Computed values

Ca2C3 [Fdd2] by r²SCAN → me* along a 0.31 mₑ, electron effective mass along the b axis 1.8 mₑ, electron m* (∥ c) 1.8 mₑ
Sr2Zn17 [R-3m] by r²SCAN → ε′(633 nm) -13, dielectric loss factor ε″ at 633 nm wavelength 33
Mg3AuZn8 [R3m] by r²SCAN → atomic volume 15.6 Å³/atom
LaSc2In3 [P4/mmm], in the LaY2In3 lattice by r²SCAN → minimum optical phonon frequency ω_min at the Γ point (imaginary modes negative) 56.66 1/cm
ZrNb2Si2 [P4/mbm] by r²SCAN → K0 180 GPa
Ta3Ru5 [Pbam] by r²SCAN → ρ_calc 14.29 g/cm^3, energy above the convex hull of competing phases -47 meV per atom, E_coh per atom 7.32 eV per atom, total DOS at the Fermi energy 0.34 per eV per atom
Rb2NpCl2F4 [C2/m] by r²SCAN+rVV10 → computed direct band gap 1.63 eV, computed energy gap including spin-orbit interaction 1.75 eV
Al3AsSb2 [Imm2] by GGA-PBEsol → electron effective mass m* 0.35 mₑ
Tm2CdGe2 [P4/mbm] by r²SCAN → ε′(633 nm) 9.7, dielectric loss factor ε″ at 633 nm wavelength 18
Fe2CoZnN [P4/mmm] by r²SCAN → interband ε2 averaged over 800–2500 nm 29
HfTi4Ta3N8 [R-3m] by r²SCAN → ε2 at 0.5 eV excluding the intraband (Drude) term 63, ε2 at 0.75 eV excluding the intraband (Drude) term 19, ε2 at 1 eV excluding the intraband (Drude) term 9.1, ε2 at 1.25 eV excluding the intraband (Drude) term 5.8, ε2 at 1.5 eV excluding the intraband (Drude) term 4.7, ε2 at 2 eV excluding the intraband (Drude) term 2.9
RbGe3As3 [Pnma] by r²SCAN+rVV10 shifted to the HSE06 gap → static index of refraction (electronic only) 3.32, electronic dielectric constant 11.0, refractive index at 589 nm 3.95, long-wavelength refractive-index anisotropy 0.346, optical birefringence at 589 nm 0.808, energy at which direct absorption first reaches 1 per micrometre 1.44 eV